Computed values

| formula | symmetry | theory | result |
|---|---|---|---|
| NaLiPd$_{3}$O$_{4}$ | #44 | HSE | volume of the conventional unit cell (Z = 2) 215.4 Å³ |
| K$_{2}$Mg(CO$_{3}$)$_{2}$ (potassium magnesium carbonate) | #166 | vdW-DF-cx | volume of the conventional unit cell (hexagonal axes) 397.7 Å³; number of atoms in the cell 33 |
| LiAlH$_{4}$ (LAH) | #20 | r²SCAN | volume of the conventional unit cell 328.6 Å³; number of atoms in the cell 24 |
| BeH$_{2}$Br$_{2}$ | #15 | r2SCAN+rVV10 | volume of the conventional unit cell (20 atoms) 368.8 Å³ |